First-principles data

* K2BeSnF6 [P1]: r2SCAN meta-GGA convex hull distance ΔE_hull 52 meV per atom, cohesive energy of the solid 4.40 eV per atom, ρ_calc 2.91 g/cc, formation energy per atom including spin-orbit coupling -2.998 eV per atom
* Sm₂GaSbO₇ [Imma]: r2SCAN meta-GGA (remark: 4f levels left out) convex hull distance ΔE_hull 5 meV per atom, ρ_calc 7.28 g/cc, formation energy per atom including spin-orbit coupling -2.765 eV per atom
* Tl₂BiFeO₆ [C2/c]: r²SCAN+U convex hull distance ΔE_hull 126 meV per atom, ρ_calc 8.47 g/cc, formation energy per atom including spin-orbit coupling -1.022 eV per atom
* Ca₅As₂OS [Cmc2₁]: r2SCAN meta-GGA convex hull distance ΔE_hull 93 meV per atom, cohesive energy of the solid 4.41 eV per atom, ρ_calc 3.17 g/cc
* ScCrPoO6 [P-31c]: r2SCAN meta-GGA convex hull distance ΔE_hull 150 meV per atom, cohesive energy of the solid 5.01 eV per atom, ρ_calc 6.31 g/cc, formation energy per atom including spin-orbit coupling -1.962 eV per atom
* Ca₂MnIrO₆ [P2₁/m]: r²SCAN+U convex hull distance ΔE_hull 33 meV per atom, ρ_calc 6.18 g/cc, formation energy per atom including spin-orbit coupling -2.254 eV per atom
* V₆F₁₃ [P1̄]: r²SCAN+U convex hull distance ΔE_hull 66 meV per atom, ρ_calc 3.43 g/cc
* Cu₃NbTe₃Se [R3m]: r²SCAN+rVV10 convex hull distance ΔE_hull 2 meV per atom, cohesive energy of the solid 4.06 eV per atom, ρ_calc 6.23 g/cc, formation energy per atom including spin-orbit coupling -0.383 eV per atom
* NpO2Cl2 [Pnma]: r2SCAN meta-GGA convex hull distance ΔE_hull 0.0 meV per atom, cohesive energy of the solid 4.93 eV per atom, ρ_calc 5.27 g/cc, formation energy per atom including spin-orbit coupling -2.417 eV per atom
* Li₂(NH₃)₈Te₂ [P1̄]: r²SCAN+rVV10 convex hull distance ΔE_hull 0.0 meV per atom, cohesive energy of the solid 3.30 eV per atom, ρ_calc 1.88 g/cc, formation energy per atom including spin-orbit coupling -0.452 eV per atom
* C₄H₉Br₂NO₂ [P2₁2₁2₁]: r²SCAN+rVV10 convex hull distance ΔE_hull 190 meV per atom, cohesive energy of the solid 4.05 eV per atom, ρ_calc 2.09 g/cc
* Na₃Ce₂YS₆ [C2/m]: r2SCAN meta-GGA convex hull distance ΔE_hull 4 meV per atom, cohesive energy of the solid 4.86 eV per atom, ρ_calc 3.61 g/cc
* Dy₂CuGe₄O₁₂ [P1̄]: r2SCAN meta-GGA (remark: 4f levels left out) convex hull distance ΔE_hull 24 meV per atom, ρ_calc 5.78 g/cc, net magnetic moment excluding 4f moments 1 μB per formula unit
* Tl₂TiCl₆ [Fm3̄m]: r²SCAN+rVV10 convex hull distance ΔE_hull 0.0 meV per atom, cohesive energy of the solid 3.62 eV per atom, ρ_calc 4.86 g/cc, formation energy per atom including spin-orbit coupling -1.632 eV per atom [lab value: formation enthalpy = -1.532 eV/atom]
* K₂PdTe₂ [Immm]: r²SCAN+rVV10 convex hull distance ΔE_hull 0.0 meV per atom, cohesive energy of the solid 3.19 eV per atom, ρ_calc 4.58 g/cc, formation energy per atom including spin-orbit coupling -0.921 eV per atom
* Na₂Np₂HfS₆ [C2/m]: r2SCAN meta-GGA convex hull distance ΔE_hull 43 meV per atom, cohesive energy of the solid 5.07 eV per atom, ρ_calc 5.43 g/cc, formation energy per atom including spin-orbit coupling -1.845 eV per atom
* Bi₂Ga₂Cr₂O₉ [Pbam]: r²SCAN+U convex hull distance ΔE_hull 0.0 meV per atom, ρ_calc 6.83 g/cc, formation energy per atom including spin-orbit coupling -1.944 eV per atom
* Mo₂O₃(PO₄)₂ [P2₁/m]: r2SCAN meta-GGA convex hull distance ΔE_hull 9 meV per atom, cohesive energy of the solid 5.46 eV per atom, ρ_calc 3.57 g/cc
* Tl₆I₃ClF₂ [C2/m]: r²SCAN+rVV10 convex hull distance ΔE_hull 66 meV per atom, cohesive energy of the solid 2.93 eV per atom, ρ_calc 7.36 g/cc, formation energy per atom including spin-orbit coupling -1.044 eV per atom
* Li₂Cu₂NpSe₄ [C2/m]: r2SCAN meta-GGA convex hull distance ΔE_hull 13 meV per atom, cohesive energy of the solid 3.91 eV per atom, ρ_calc 6.11 g/cc, formation energy per atom including spin-orbit coupling -1.073 eV per atom
* KAmHP₃O₁₀ [P1̄]: r2SCAN meta-GGA convex hull distance ΔE_hull 0.0 meV per atom, cohesive energy of the solid 5.26 eV per atom, ρ_calc 4.12 g/cc, formation energy per atom including spin-orbit coupling -2.511 eV per atom
* triiron tetraoxide [Cmcm]: r²SCAN+U convex hull distance ΔE_hull 91 meV per atom, ρ_calc 5.56 g/cc [lab value: Fe3O4 (Fd-3m): density = 5.2 g/cm³ (293 K)]
* BaSrLuBiO6 [Pc]: r2SCAN meta-GGA convex hull distance ΔE_hull 12 meV per atom, cohesive energy of the solid 5.41 eV per atom, ρ_calc 7.79 g/cc, formation energy per atom including spin-orbit coupling -2.616 eV per atom
* Tl2VF6 [C2/m]: r²SCAN+U convex hull distance ΔE_hull 0.0 meV per atom, ρ_calc 6.66 g/cc, formation energy per atom including spin-orbit coupling -2.593 eV per atom
* spinel magnesium cobaltite: r²SCAN+U convex hull distance ΔE_hull 0.0 meV per atom, ρ_calc 5.18 g/cc
* ordered Sr₁.₂₅Ca₀.₇₅Si [Pm]: r2SCAN meta-GGA convex hull distance ΔE_hull 4 meV per atom, cohesive energy of the solid 3.35 eV per atom, ρ_calc 2.99 g/cc
* Tl6Mn3Br14 [P1]: r²SCAN+U+rVV10 convex hull distance ΔE_hull 64 meV per atom, ρ_calc 5.70 g/cc, formation energy per atom including spin-orbit coupling -0.922 eV per atom
* MnSnBr₄ [C2/m]: r²SCAN+U+rVV10 convex hull distance ΔE_hull 43 meV per atom, ρ_calc 4.48 g/cc, formation energy per atom including spin-orbit coupling -0.995 eV per atom
* LiBr·2H₂O [P2₁/c]: r²SCAN+rVV10 convex hull distance ΔE_hull 0.0 meV per atom, cohesive energy of the solid 3.54 eV per atom, ρ_calc 2.39 g/cc
* NaGdCu₂F₈ [I422]: r2SCAN meta-GGA convex hull distance ΔE_hull 0.0 meV per atom, cohesive energy of the solid 4.56 eV per atom, ρ_calc 5.08 g/cc
* Tl₂ZnMnF₆ [Fm3̄m]: r²SCAN+U convex hull distance ΔE_hull 0.0 meV per atom, ρ_calc 7.30 g/cc, formation energy per atom including spin-orbit coupling -2.433 eV per atom
* Ba₂SrMoO₆ [C2/m]: r2SCAN meta-GGA convex hull distance ΔE_hull 0.0 meV per atom, cohesive energy of the solid 5.72 eV per atom, ρ_calc 5.84 g/cc